Computed values

Mn2AlB2 MAB phase (Cmmm), -1.2% biaxial strain in the (100) plane / PBEsol+DMFT / largest lasting moment of a d shell in the paramagnet 0.395 μB / largest instantaneous moment of a d shell 1.837 μB / mass enhancement of the quasiparticles 1.544
melt-quenched amorphous Si32.6B9.7O13.3N44.4 / r2SCAN+rVV10 (remark: a learned potential made the glass) / longitudinal speed of sound 9.27 km/s / transverse speed of sound 5.32 km/s